Simulation summary

Q: What does r2SCAN give for HfTa₅C₆ in #12?
A: The wavelength (dip in reflectance) is 420 nm and the reflectance (dip in reflectance) is 26 %.